Simulation summary

* PdNi6W (space group P4/mmm): r2SCAN (remark: metallic, and in good metals electrons carry most of the heat) Pugh's ratio B/G 2.31, longitudinal sound velocity 5.60 km s⁻¹, S-wave velocity V_S 2.93 km s⁻¹, average sound speed v_avg 3.28 km s⁻¹, θ_D 431 K, minimum lattice thermal conductivity κ_min 1.2 W m⁻¹ K⁻¹
* MgSrO2 (space group P4/mmm): rigid-ion Morse (force field) lowest optical phonon frequency at Γ (imaginary shown as negative) -223.7 cm-1
* W6PtNi (space group P4/mmm), Li substituting for Ni, 1 in 4: r2SCAN density of states within about 0.4 eV of the Fermi energy 0.714 states/eV per atom
* GdAl3B4O12 (space group R32), temperature: 300 K: r2SCAN median mean free path of heat carriers 23 nm, median phonon group velocity (heat-carrying modes) 3.4 km s⁻¹, median τ_ph (heat carriers) 6.6 ps
* AuLaAs (space group P3m1): r2SCAN mean atomic volume 24.1 Å³/atom
* C13H10BrNO (space group P-1): r2SCAN+rVV10 conduction-band effective mass 5.20 m_e
* Sn2Al3CoLa3 (space group P-62m): r2SCAN principal EFG component V_zz at the La site -4.73 ×10²¹ V/m², asymmetry parameter η of the La EFG tensor 0.83, magnitude of C_Q(La) 23.6 MHz, maximum lanthanum nuclear quadrupole resonance (NQR) frequency 4.67 MHz, principal EFG component V_zz at the Co site 4.11 ×10²¹ V/m², asymmetry parameter η of the Co EFG tensor 0.03
* RbCrUO9N (space group P21/c): r2SCAN shortest N–O distance 1.21 Å, shortest Cr–O distance 1.58 Å, shortest U–O distance 1.78 Å, shortest Rb–O distance 2.87 Å